1. COS (R3m), -1% biaxial strain in the (10-10) plane: r2SCAN+rVV10 computed electronic band gap 4.92 eV
2. Sc$_3$Ru$_2$Si$_3$ (Cmcm): r²SCAN number of 3d electrons per scandium atom in filled states 1.8, mean energy of the filled scandium 3d states measured from the Fermi level -1.93 eV, number of 4d electrons per ruthenium atom in filled states 7.5, mean energy of the filled ruthenium 4d states measured from the Fermi level -2.62 eV, number of 3p electrons per silicon atom in filled states 3.0, mean energy of the filled silicon 3p states measured from the Fermi level -3.20 eV
3. BaSrPdZn (R3m), on the lattice of BaSrPdAl: r²SCAN ρ × λ parallel to the c axis 31.21 10⁻¹⁶ Ω m²
4. Li$_{10}$N$_3$Br (P$\bar{6}$m2), +2% biaxial strain in the (0001) plane, other dimensions held: HSE computed electronic band gap 2.44 eV